DFT results

With HSE06 hybrid DFT, we obtain for C18H14ClNO2 [P2_1, monoclinic] a calculated bandgap energy of 3.86 eV. Calculations on La2AlInO6 [R-3, rhombohedral] with r2SCAN meta-GGA yield a calculated bandgap energy of 4.90 eV. Calculations on TaV3Sn4 [Amm2, orthorhombic] with DFT (PBEsol) yield a calculated bandgap energy of 0.00 eV. With PBEsol+DMFT, we obtain for AuCrS2 [R-3m] a calculated bandgap energy of 1.22 eV.